DFT results

Calculations on Ag2MnGeTe4 (Pmn21, #31) with r2SCAN+rVV10 yield an electric field gradient Vzz at Ge of 0.89 ×10²¹ V/m², a η of the EFG at Ge of 0.68, a Ge quadrupolar coupling constant CQ (absolute value) of 4.20 MHz and a max. NQR freq. (Ge) of 0.673 MHz.